DFT results

DFT-r2SCAN run on half-Heusler TaPtGa finished: average electron effective mass = 0.25 m_0
r2SCAN + spin-orbit coupling run on tetragonal AgGaS2, holes in the valence band finished: S (600 K, doping 1e+18 cm⁻³) = 716 μV K⁻¹, S (600 K, doping 1e+19 cm⁻³) = 518 μV K⁻¹, S (600 K, doping 1e+20 cm⁻³) = 327 μV K⁻¹, S (600 K, doping 1e+21 cm⁻³) = 158 μV K⁻¹
r2SCAN+rVV10 run on Ca5MgCl12 (C2/m, No. 12) finished: cell volume per atom = 27 Å^3/atom
r2SCAN+rVV10 with HSE06 band edges run on Sr3SnO(100) (Pm-3m)/HfO2(001) (P42/nmc) stack (remark: this method failed a lab check: a barrier's change between two metals on one substrate) finished: electron Schottky barrier = 1.47 eV, hole Schottky barrier = 4.83 eV
DFT-r2SCAN run on RhPt2Cu (Cmmm, No. 65) finished: Pt–Pt nearest-neighbor distance = 2.71 Å, shortest Rh–Cu distance = 2.71 Å
r2SCAN+rVV10 run on Fm-3m Au(111) on F-43m ZnSe(111)B, fit 4 finished: shortest nearest-neighbour distance across the interface = 2.46 Å, interface dipole barrier = 0.179 eV
DFT-HSE06 run on LiGaHfCl6 (P-31c, No. 163) finished: computed band gap = 3.5 eV
SOGGA run on Rh3Pt3Au2Zn4 (I4/mmm) finished: cell volume per atom = 14 Å^3/atom
r2SCAN shifted to the HSE06 gap run on Bi6ScNb3O18 (P1) finished: 589 nm refractive index for polarization 33° off the c-axis = 2.35, n (λ = 589 nm, E at 32° to b) = 2.38, refractive index at 589 nm in a direction 8° from the a axis = 2.42
DFT-r2SCAN run on LaMgNiAl (Cmc21) finished: principal component of the electric field gradient at the lanthanum site = -9.48 ×10²¹ V/m², EFG asymmetry parameter η at the La site = 0.59, La quadrupolar coupling magnitude = 47.2 MHz, highest zero-field quadrupole resonance frequency of the La nuclei = 9.75 MHz, principal component of the electric field gradient at the magnesium site = 1.08 ×10²¹ V/m², EFG asymmetry parameter η at the Mg site = 0.12
r2SCAN + spin-orbit coupling run on Ba2Ca3Bi4 (P21/c, No. 14) (remark: The undoped crystal's own electrons and holes change the coefficient by 10 μV/K or more up to 10¹⁸ per cm³ at 300 K, up to 10¹⁹ at 600 K and up to 10²⁰ at 900 K, and the second set's often at heavier doping and lower temperature too. Those values hang on the gap, and on giving electrons and holes the same relaxation time. r2SCAN usually makes a gap too narrow. HSE06 gives these bands a gap of 0.31 eV) finished: thermopower S at room temperature (undoped, direction of third-highest electrical conductivity) = -1 μV K⁻¹, thermopower S at 600 K (undoped, direction of third-highest electrical conductivity) = -77 μV K⁻¹, thermopower S at 900 K (undoped, direction of third-highest electrical conductivity) = -99 μV K⁻¹
r2SCAN+rVV10 run on Rb2U2NpS6 (C2/m, No. 12), recoil-free γ-ray resonance absorption by neptunium-237 finished: Np isomer shift relative to NpAl2 = 19 mm/s
DFT-HSE06 run on PdMn8 (I4/mmm, No. 139) finished: computed band gap = 0.0 eV
r2SCANh run on BaMg2Ga2N4 (P4/m, No. 83) finished: net spin moment = 0.0 μB per atom
r2SCAN+rVV10 run on Cd3Se2S (Cc, No. 9), at 300 K finished: a-axis lattice thermal conductivity of a single 100 nm grain = 2.4 W/m·K, κL ∥ b (within one 100 nm grain) = 2.2 W/m·K, lattice thermal conductivity κL of an individual 100 nm crystallite along the c axis = 2.4 W/m·K
DFT-r2SCAN run on Y2Ir3Ge (R-3m, No. 166) finished: electronic density of states at the Fermi level N(EF) = 0.59 per eV per atom
DFT-r2SCAN run on Zn3GaAlSe6 (R3, No. 146), at 300 K finished: κ_lat (a axis) = 6.2 W/m·K, phonon thermal conductivity along b = 6.2 W/m·K, κ_lat (c axis) = 7.1 W/m·K
DFT-HSE06 run on Er2OBr3 (C2/m, No. 12) (remark: 4f levels left out) finished: computed band gap = 1.5 eV
MACE-MPA-0 (machine-learned potential) run on InAl3AsPSb2 (I212121, No. 24) finished: bulk elastic modulus = 61 GPa
rMGGAC run on LiCl (P63/mmc, No. 194), (11-20) surface, 10.6 Å film finished: E_vac − E_CBM = 0.9 eV
HSEsol run on Ba3Rh2O7 (I4/mmm, No. 139) finished: maximum spin magnetic moment on a single atom = 0.598 μ_B
DFT (LDA) run on NiCuTe (F-43m, No. 216), -1% biaxial strain in the (001) plane (remark: without LO-TO splitting) finished: highest phonon wavenumber at q = 0 (without LO–TO splitting) = 232 cm⁻¹
DFT-r2SCAN run on LaZr2Rh2 (I4/mmm, No. 139) finished: Zr quadrupolar coupling magnitude = 40.5 MHz, highest zero-field quadrupole resonance frequency of the Zr nuclei = 12.2 MHz, principal component of the electric field gradient at the rhodium site = -8.65 ×10²¹ V/m², EFG asymmetry parameter η at the Rh site = 0.00
Meep, on r2SCAN run on Ag3Au5 (Cmmm) finished: extinction ratio of the wire grid at 193 nm = 12.9 dB, wire-grid polarizer transmittance at 193 nm = 25 %
DFT-r2SCAN run on TlLaMo2O8 (I-4, No. 82) finished: ΔHf = -2.4 eV atom⁻¹
DFT-r2SCAN run on SrH2 (P63/mmc, No. 194) finished: energy separation ΔE to the next valence band = 1.22 eV
r2SCAN, against HSE06's band edges run on scheelite-type BaMoO4 (I41/a, No. 88), Be at an interstitial site finished: acceptor level above the VBM = 5.32 eV, deepest defect transition level, from the nearer of the VBM and CBM = 2.08 eV
r2SCAN+rVV10 run on Cr(111) (Im-3m) with a Pd2Si(10-10) (P-62m) overlayer finished: interfacial work of separation = 3.94 J m⁻², shortest nearest-neighbour distance across the interface = 2.46 Å, contact potential Vc = 0.875 eV
DFT-r2SCAN run on amorphous Fe–Co–Nb–B (74 at.% Fe, 7 at.% Co, 6 at.% Nb and 13 at.% B) (remark: a learned potential made the glass) finished: mass per unit volume = 7.657 g/cc, CN_avg = 12.48, average distance between bonded atoms = 2.541 Å, formation energy = 0.055 eV atom⁻¹
DFT-r2SCAN run on ordered ScTe0.5Se0.5 (P-6m2, No. 187), +1.5% uniaxial strain along [0001] finished: cell volume per atom = 23 Å^3/atom
r2SCAN+U run on BiPtCr2O8 (Cmmm, No. 65) finished: cell volume per atom = 11 Å^3/atom
r2SCAN+rVV10 run on C2/m NbAs2(20-1) on P-4m2 InGaP2(100) [zincblende (110)] finished: shortest nearest-neighbour distance across the interface = 2.29 Å, interface dipole barrier = 0.53 eV